Within DFT-r2SCAN, tetragonal NiInC (P4₂/mmc) is found to have a unit cell volume of 85.86 Å³, a number of atoms in the cell of 6 and a volume per atom of 14.31 Å³.

Within PET-MAD-S 1.6 (machine-learned potential), Al2B2P3Sb (R3m) is found to have a unit cell volume (hexagonal axes) of 424.6 Å³ and a number of formula units Z of 3.

L10 CoPt (P4/mmm) was studied in DFT (LDA), where its unit cell volume equals 25.25 Å³ and its number of formula units Z equals 1.

Within PET-OMat-S (machine-learned potential), Ti6TeS (Pm) is found to have a unit cell volume of 405.6 Å³ and a number of formula units Z of 3.